Calculated properties

DFT-r2SCAN run on Ni₂₁Si₂B₆ (space group Fm-3m, cubic) finished: shear modulus μ = 87.3 GPa, Young's modulus of elasticity = 234 GPa, Poisson ratio (ν) = 0.34, crystallographic density Dx = 8.19 g/cm3, bulk modulus B = 250 GPa, universal anisotropy = 0.00
DFT-r2SCAN run on AgSnSeF (space group P4/nmm, tetragonal) finished: Se 4p electron count per atom (filled states) = 4.7, normalized first moment of the occupied Se 4p projected density of states about the VBM = -2.71 eV, F 2p electron count per atom (filled states) = 5.6, normalized first moment of the occupied F 2p projected density of states about the VBM = -5.75 eV
DFT-r2SCAN run on KBa₂P₅O₁₅ (space group Pc, monoclinic) finished: E above hull = 6 meV atom⁻¹, crystal binding energy relative to isolated atoms = 5.47 eV per atom, crystallographic density Dx = 3.43 g/cm3
r2SCAN+rVV10 run on In₄Bi₅ (space group C2/m, monoclinic) finished: elastic stiffness constant C11 = 55.4 GPa, elastic stiffness constant C12 = 51.7 GPa, elastic stiffness constant C13 = 33.3 GPa, elastic stiffness constant C22 = 65.9 GPa, elastic stiffness constant C23 = 26.9 GPa, elastic stiffness constant C33 = 80.6 GPa
DFT-r2SCAN run on Rh2FeAl (space group P4/mmm) finished: Vzz at the Rh nucleus = 0.05 ×10²¹ V/m², Rh quadrupolar asymmetry parameter ηQ = 0.00, Vzz at the Fe nucleus = -0.62 ×10²¹ V/m², Fe quadrupolar asymmetry parameter ηQ = 0.00, Vzz at the Al nucleus = -0.43 ×10²¹ V/m², Al quadrupolar asymmetry parameter ηQ = 0.00
r2SCAN+D4 run on La2SeSCl2 (space group Pmn21) finished: ΔHf = -2.6 eV per atom
r2SCAN+rVV10 run on C₁₅H₁₄ClN₅O₄ (space group C2/c, monoclinic) finished: electron DOS effective mass = 6.7 mₑ, conduction-band effective DOS at room temperature = 4.3e+20 cm^-3, energy separation to the next conduction band = 0.10 eV, mh = 23 mₑ, mh* (DOS) = 14 mₑ, VB effective density of states at room temperature = 1.3e+21 cm^-3
DFT-r2SCAN run on Ta₂NbW₃C₆ (space group Cm, monoclinic), neutral V_Ta (site 2 of 2), 24-atom cell finished: density of states within about 0.4 eV of the Fermi energy = 0.430 states/eV per atom
DFT-r2SCAN run on Sc₃RhPdGa₃Ge (space group P-6, hexagonal) finished: DOS at the Fermi level = 0.44 per eV per atom
DFT-HSE06 run on Ti₄SiC₂Sb(11-20) surface (space group P-6m2, hexagonal), 7.8 Å film finished: theoretical band gap = 0.0 eV
r2SCAN with spin–orbit coupling run on KTiIO₆ (space group P312, trigonal) finished: VB spin splitting = 1 meV, conduction-band spin splitting = 0.00 meV
DFT-PBEsol run on Ca₂Cu₂PAs(11-20) surface (space group P-6m2, hexagonal), 4.1 Å film finished: surface electron affinity = 3.0 eV
DFT-r2SCAN run on amorphous 88SiO₂·7SrO·5GeO₂ (remark: a learned potential made the glass) finished: static dielectric constant = 4.288
DFT-r2SCAN run on vacancy-ordered double perovskite rubidium hexachlorostannate, -2% uniaxial strain along [001] finished: min. optical phonon freq. at Γ (imag. as negative) = 24.99 cm-1, relative permittivity εr (electronic contribution, averaged over directions) = 2.751, polarization-averaged long-wavelength refractive index = 1.659, ne − no = 0.000; vs observed: unstrained Rb2SnCl6 (Fm-3m): refractive index 1.658 (at 589 nm)
PET-OMat-S+D3(BJ) (machine-learned potential) run on Sc₃In₃Ga₂N₈ (space group P2/m, monoclinic) finished: B0 = 188 GPa
r2SCAN+rVV10 run on BaSrAg₂Bi₂ (space group P-3m1, trigonal) finished: Bi 6p electron count per atom (filled states) = 4.6, occupied Bi 6p band center relative to the Fermi level = -2.41 eV
r2SCAN+rVV10 run on Ba₅Bi₂Te₂S₆ (space group P-3m1, trigonal) finished: average volume per atom = 32 Å^3/atom
DFT-r2SCAN run on NbVS5 (space group P21/m) (remark: doubtful: it includes the strain energy of another functional's geometry) finished: ΔHf = -0.8 eV per atom
r2SCAN+rVV10 run on C12H8AgN3O3S (space group P-1) finished: shear modulus μ = 4.6 GPa, Young's modulus of elasticity = 12.6 GPa, Poisson ratio (ν) = 0.38, crystallographic density Dx = 2.19 g/cm3, bulk modulus B = 15.6 GPa, universal anisotropy = 8.2
DFT-r2SCAN run on wurtz-stannite Cu₂HgSiSe₄ finished: E above hull = 0.0 meV atom⁻¹, crystal binding energy relative to isolated atoms = 3.23 eV per atom, crystallographic density Dx = 6.19 g/cm3, formation energy with SOC = -0.354 eV per atom; vs observed: density 6.248 g/cm³ (wurtz-stannite, 300 K, X-ray)
DFT-r2SCAN run on Ca₂Zn₅Al (space group Cmcm, orthorhombic) finished: C_abs/V of a small sphere in water (400–700 nm) = 23 μm²/μm³, C_abs/V of a small sphere in water (700–1350 nm) = 3.6 μm²/μm³
PET-OMat-S (machine-learned potential) run on CdBeSSe (space group Pmn2₁, orthorhombic) finished: average volume per atom = 21 Å^3/atom
r2SCAN+U run on Na₂Fe(CO₃)(PO₄) (space group P2₁/m, monoclinic) finished: E above hull = 3 meV atom⁻¹, crystallographic density Dx = 2.84 g/cm3
MACE-MPA-0 (machine-learned potential) run on La₂PdZnAs₂O₂ (space group P-4m2, tetragonal), +0.8% biaxial strain in the (110) plane finished: min. optical phonon freq. at Γ (imag. as negative) = 52.11 cm-1